- C$_5$H$_8$Te$_3$ in C2/c: PET-OMAD-S+D3(BJ) (machine-learned potential) unit-cell volume 842.3 Å³, number of atoms in the cell 64
- Sr2NiIr3Ge4 in P-4m2: r2SCAN unit-cell volume (Z = 1) 186.0 Å³, volume per atom 18.60 Å³
- SnSi$_3$Se$_8$ in C2: PBEsol unit-cell volume 646.0 Å³, number of atoms in the cell 24
- 4H-gold in P6$_3$/mmc: EAM (force field) unit-cell volume 71.62 Å³, number of atoms in the cell 4, volume per atom 17.91 Å³
- HfTiSi4 in P2/c: PBEsol unit-cell volume 177.6 Å³, number of formula units Z 2
- body-centered cubic potassium: PET-MAD-S 1.6 (machine-learned potential) unit-cell volume 150.8 Å³, number of atoms in the cell 2
- CsNa2As in R-3m: MS-PBEl unit-cell volume (hexagonal axes, 12 atoms) 438.9 Å³, volume per atom 36.57 Å³
- C$_4$H$_8$N$_3$O$_4$P in P1: r2SCAN+D3(BJ) unit-cell volume (Z = 1) 185.1 Å³